* NaCuMg₂F₈ (Cmmm): r²SCAN unit cell volume 272.6 Å³, number of formula units Z 2
* Ba2BiH (P4/nmm): r²SCAN unit cell volume 266.9 Å³, number of formula units Z 2, volume per atom 33.36 Å³
* CsYCdSe₃ (Cmcm): revPBE unit cell volume 830.2 Å³, number of formula units Z 4
* InGa₃PBiSb₂ (Cm): GGA-PBE unit cell volume (16 atoms) 477.1 Å³
* InGaAlBN4 (I-4): PET-OMAD-S (machine-learned potential) unit cell volume 166.2 Å³, number of atoms in the cell 16
* Cd9ZnHg2S12 (Cm): r²SCAN unit cell volume 1201 Å³, number of atoms in the cell 48
* GeO2 (I41/amd): LDA unit cell volume (12 atoms) 126.5 Å³, volume per atom 10.54 Å³
* NaZrS2 (P-3m1): r²SCAN unit cell volume (Z = 1) 80.24 Å³
* Sn₃Si₄Ge (Cm): GGA-PBE unit cell volume 420.1 Å³, number of formula units Z 2, volume per atom 26.26 Å³
* AcVO₄ (I4₁/amd): r²SCAN+U unit cell volume 392.4 Å³, number of formula units Z 4, volume per atom 16.35 Å³
* Fe₃GaSi₂ (P4/mmm): PET-OMat-S (machine-learned potential) unit cell volume 65.95 Å³, number of formula units Z 1
* W6AlGa2C3 (Cm): r²SCAN+SOC unit cell volume 311.8 Å³, number of formula units Z 2
* dicalcium germanide (P6₃/mmc): GGA-PBEsol unit cell volume 153.6 Å³, number of atoms in the cell 6
* MgHgPt₃Si (R3m): r²SCAN+D3(BJ) unit cell volume (hexagonal axes) 291.5 Å³, number of atoms in the cell 18
* BaSrMg (F-43m): GGA-PBEsol unit cell volume (12 atoms) 595.2 Å³
* SrPCl (I4mm): GGA-PBEsol unit cell volume 169.7 Å³, number of formula units Z 2
* Co6TaSi4 (P-6m2): PET-OMat-S (machine-learned potential) unit cell volume 128.3 Å³, number of atoms in the cell 11, volume per atom 11.66 Å³
* Zn₂SSe (P3m1): PBE+D3(BJ) unit cell volume 84.01 Å³, number of formula units Z 1, volume per atom 21.00 Å³
* β-gallium monoselenide: PBEsol+D3(BJ) unit cell volume 190.4 Å³, number of atoms in the cell 8, volume per atom 23.80 Å³
* corundum-type Mg₄Ta₂O₉: r²SCAN unit cell volume 324.0 Å³, number of atoms in the cell 30, volume per atom 10.80 Å³
* Al₂Cu (I4/mmm): EAM (force field) unit cell volume 80.61 Å³, number of atoms in the cell 6
* lithium tetraselenophosphate (P-43m): PET-OMAD-S (machine-learned potential) unit cell volume (8 atoms) 240.3 Å³
* Mn2MoGa (I4/mmm): r²SCAN unit cell volume (8 atoms) 114.6 Å³, volume per atom 14.33 Å³
* cubic spinel zinc aluminum sulfide: PBEsol+D3 unit cell volume (Z = 8) 972.6 Å³, volume per atom 17.37 Å³
* K₂LiSb (F-43m): optB88-vdW unit cell volume (Z = 4) 479.9 Å³, volume per atom 29.99 Å³
* BaNiCl6 (R-3m): GGA-PBEsol unit cell volume (hexagonal axes) 559.6 Å³, number of atoms in the cell 24, volume per atom 23.32 Å³
* TlTeS (P1): r²SCAN unit cell volume (6 atoms) 191.6 Å³, volume per atom 31.93 Å³
* Ca₃PBrI₂ (Pm): r²SCAN+SOC unit cell volume (7 atoms) 272.3 Å³
* Zr2Ni2Sb (P4/mbm): r²SCAN unit cell volume 171.7 Å³, number of formula units Z 2
* Cs₂MgBr₄ (I4/mmm): r²SCAN unit cell volume (Z = 2) 519.3 Å³
* LiPbBO₃ (P-1): r²SCAN unit cell volume 176.5 Å³, number of formula units Z 2
* Zn₂Cd₂S₂SeTe (Fmm2): PET-OMat-S (machine-learned potential) unit cell volume 838.4 Å³, number of formula units Z 4